r2SCAN+rVV10 gives cubic perovskite RbGeI3(100) covered by rock-salt NiO(100) an ideal work of separation (W_sep) of 0.458 J/m^2, a shortest nearest-neighbour distance across the interface of 2.02 Å and a dipole-induced potential shift at the interface of -1.65 eV. vdW-DF3-opt1 gives the V_Pt^0 defect (11-fold site) in Pt4Sn (No. 15) (Pt-rich environment, 30 atoms per supercell) (remark: doubtful: it includes the strain energy of another functional's geometry) a ΔE_f of 1.03 eV. r2SCAN+rVV10 predicts that SnSe(010) (Cmcm) covered by tetragonal Ti5Si4(001) (remark: this method failed a lab check: work of separation) has an ideal work of separation (W_sep) of 1.48 J/m^2. r²SCAN gives Co2Ir (No. 8) a maximum ρλ over the transport axes of 11.5 ×10⁻¹⁶ Ω m² and a spin polarization of the current of 15 %. r2SCAN+rVV10 with HSE06 band edges predicts that Pca21 ZrO2(110) on P-4m2 AlInP2(100) [zincblende (110)] has a VBO (film relative to the substrate) of -3.03 eV and a CBO (film relative to the substrate) of 0.284 eV. r²SCAN predicts that Ba2SrNbO6 (No. 14) has a Ba-5d N(E_F) per eV per Ba atom of 0.049, a Sr-4d N(E_F) per eV per Sr atom of 0.031, a Nb-4d N(E_F) per eV per Nb atom of 0.012 and an O-2p N(E_F) per eV per O atom of 0.61. r²SCAN predicts that IrPTe (No. 29) has an energy separation between the two highest valence bands of 0.00 eV. r²SCAN gives Y2Au3InAl4 (No. 115) a mean net atomic charge of Y from Bader analysis of 1.73 e, a mean net atomic charge of Au from Bader analysis of -2.89 e, a mean net atomic charge of In from Bader analysis of -0.69 e and a mean net atomic charge of Al from Bader analysis of 1.48 e. r2SCAN+rVV10 predicts that La8SiTe4S3 (R-3m) (remark: metallic, and in good metals electrons carry most of the heat) has a bulk modulus divided by modulus of rigidity of 1.84, a compressional wave velocity of 4.39 km/s, a transverse sound velocity of 2.47 km/s, an average sound velocity of 2.75 km/s, a characteristic Debye temperature Θ of 263 K and a theoretical minimum κ_L of 0.54 W/(m K). r²SCAN predicts that Pd15AuSn4 (No. 123) has a mean net atomic charge of Pd from Bader analysis of -0.22 e, a mean net atomic charge of Au from Bader analysis of -0.19 e and a mean net atomic charge of Sn from Bader analysis of 0.89 e. r2SCAN+rVV10 predicts that C11H20Cl3GaN2 (No. 2) has an effective electron mass along a direction 18° from [010] of 4.1 m_e, a CB effective mass m_e* at 10° from the a* direction of 7.4 m_e and a m_e* at 13° from c of 12 m_e. r²SCAN predicts that KAm2F8 (No. 12) has a maximum ρλ over the transport axes of 248 ×10⁻¹⁶ Ω m² and a spin polarization of the current of 100 %. WC predicts that Rh3Pd (No. 44) (constrained to the Co3Pd lattice) has a calculated energy band gap of 0.00 eV. r2SCAN+rVV10 gives amorphous AsTeS (atomic ratio As:Te:S = 7:20:73) (remark: a learned potential made the glass; this method failed its lab check; its conductivities tend to be low) a diffuson thermal conductivity (Allen-Feldman) at room temperature of 0.149 W/(m K) and a thermal diffusivity at room temperature of 0.113 mm²/s. HSE predicts that CuInTiS3 (No. 63) has a calculated smallest direct band-gap energy E_g,dir of 0.41 eV, a calculated band gap with SOC of 0.37 eV and a calculated smallest same-k valence-to-conduction gap with SOC of 0.41 eV. r²SCAN predicts that ZrNi3Ga2 (No. 194) has an unscreened Drude plasma frequency ħω_p of 3.63 eV, a lowest bare plasma energy over all polarisations of 2.12 eV, a lowest plasmon excitation energy of 15.13 eV, a fraction of incident sunlight absorbed by an opaque specimen of 45 %, a light transmittance τ_v of a 10 nm layer of 27 % and a hyperbolic bandwidth of 0.00 eV. r²SCAN predicts that Ag3Au2Bi2 (C2/m) has a Bi-site V_zz of 11.0 ×10²¹ V/m², an EFG asymmetry parameter η at the Bi site of 0.95, a Bi quadrupolar coupling magnitude of 112 MHz and a highest Bi NQR frequency of 17.2 MHz. r2SCAN+rVV10 gives Y6Pt2Te3Se (No. 12) a mean atoms-in-molecules (AIM) basin volume for Y of 16.2 Å^3, a mean atoms-in-molecules (AIM) basin volume for Pt of 36.4 Å^3, a mean atoms-in-molecules (AIM) basin volume for Te of 40.3 Å^3 and a mean atoms-in-molecules (AIM) basin volume for Se of 32.6 Å^3. HSE gives the V_Pd defect in Sr2ZnPdO5 (No. 36) an ε(-3/-4) − E_v of 1.41 eV and an E_c − ε(-3/-4) of 0.50 eV. r2SCAN+rVV10 predicts that CsNiCl3-type CsCdBr3 has an energy above the convex hull of 0.0 meV/atom, a cohesive energy E_c of 2.81 eV per atom and a ρ of 4.79 g/cc. In the lab, it shows a density of 4.77 g/cm³ (hexagonal). r2SCAN+U predicts that Ba2Pr2Co4O11 (P2/m) has a stiffness coefficient c11 of 240 GPa, a stiffness coefficient c12 of 84.4 GPa, a stiffness coefficient c13 of 81.8 GPa, a stiffness coefficient c22 of 254 GPa, a stiffness coefficient c23 of 117 GPa and a stiffness coefficient c33 of 228 GPa. r²SCAN predicts that Fe2CoRh (Fm-3m) has a ΔH_f of -0.20 eV per atom. r2SCAN+rVV10 predicts that hexagonal WSe2(0001) covered by pyrite-type PdAs2(111) has a shortest nearest-neighbour distance across the interface of 2.51 Å and a dipole-induced potential shift at the interface of 0.60 eV. r²SCAN gives HfCuIn (No. 186) a maximum ρλ over the transport axes of 56.4 ×10⁻¹⁶ Ω m². r²SCAN gives ZrRh4Zn2Si (P4/mmm) a Si-site V_zz of -0.28 ×10²¹ V/m² and an EFG asymmetry parameter η at the Si site of 0.00. HSE predicts that InAl2P2Sb (No. 8) has a calculated energy band gap of 1.70 eV. GGA-PBEsol predicts that K5AuO2S (No. 123) has a static relative permittivity of 11.1. r²SCAN predicts that Na4PaO5 (No. 87) has a Pa-6d N(E_F) per eV per Pa atom of 0.010, a Pa-5f N(E_F) per eV per Pa atom of 0.56 and an O-2p N(E_F) per eV per O atom of 0.80. r2SCAN+rVV10 predicts that P63/mmc Hf3Al3C5(0001) on Fm-3m TiN(100), fit 2 has an ideal work of separation (W_sep) of 2.16 J/m^2, a shortest nearest-neighbour distance across the interface of 1.93 Å and a contact potential difference of -0.00241 eV. HSE gives Cs2IrI2Br4 (No. 139) a max. abs. magnetic moment per Ir atom (within atomic spheres) of 0.47 μ_B. r2SCAN+rVV10 with HSE06 band edges gives interstitial H in Rb3Tl2I5 (C2/m) (in the growth that favours it most) a defect formation energy E^f for a mid-gap Fermi level of 2.21 eV. r2SCAN+rVV10 predicts that Ba2La2Se5 (Cmce) has an electron density-of-states effective mass of 1.2 m_e, an electron effective density of states (Nc) at room temperature of 3.4e+19 cm⁻³, an energy distance from the lowest conduction band to the next of 0.57 eV, a hole eff. mass of 0.96 m_e, a m_dh* of 1.9 m_e and a 300 K effective density of valence-band states N_V of 6.4e+19 cm⁻³.